Computed values

Task: estimate the r2SCAN+rVV10 result for Fm-3m ZrO2(110), distorted by relaxation, on Pm-3m NiAl(110) (remark: this method missed its lab check).
Answer: out-of-plane high-frequency dielectric constant of the film 5.11